DFT results

* tetragonal Tl2Ru3IrSc6 (space group I4mm): GGA-PBEsol volume of the unit cell 433.7 Å³, number of atoms in the cell 24
* cubic Li3NaH4 (space group Pm-3m): PET-OMAD-S (machine-learned potential) volume of the unit cell 77.26 Å³, number of formula units Z 1
* monoclinic CoTaScSi2 (space group C2/m): r²SCAN volume of the unit cell 293.9 Å³, number of atoms in the cell 20
* TiGe3O8 (space group C2/m): rigid-ion Morse (force field) volume of the unit cell 231.9 Å³, number of atoms in the cell 24
* vacancy-ordered double perovskite cesium hexachloroplatinate (space group Fm-3m): PET-MAD-S 1.6 (machine-learned potential) volume of the unit cell (36 atoms) 1105 Å³
* trigonal Cu3Y3SeS5 (space group P31m): r²SCAN volume of the unit cell (Z = 1) 248.9 Å³
* rhombohedral InBN2 (space group R3m): r²SCAN volume of the unit cell (hexagonal axes) 126.6 Å³, number of formula units Z 3, volume per atom 10.55 Å³
* MoFeSn (space group F-43m): r²SCAN volume of the unit cell 199.6 Å³, number of atoms in the cell 12